rhombohedral LaGaO3 (R-3c) / DFT (r2SCAN) / volume of the unit cell (hexagonal axes, Z = 6): 354.4 Å³ / volume per atom: 11.81 Å³